Within r2SCAN meta-GGA, LaInO3 [P63cm] is found to have a Ps of 3.8 μC cm⁻², a ferroelectric switching barrier (upper bound) of 0.9 meV/atom, an upper bound on the polar well depth of 0.9 meV/atom, an ideal polarisation reversal field (upper limit) of 3.6 MV/cm and an energy of the nonpolar reference structure relative to the polar phase of 0.9 meV/atom.